First-principles data

Within r2SCAN+rVV10, RbB2F7 (P1) is found to have a formation energy per atom of -3.16 eV atom⁻¹. Within DFT (r2SCAN), body-centered cubic Ag3PO4 is found to have a formation energy per atom of -1.22 eV atom⁻¹. As measured, it has a formation enthalpy of -990 kJ/mol, or -1.28 eV/atom (cubic, 298 K).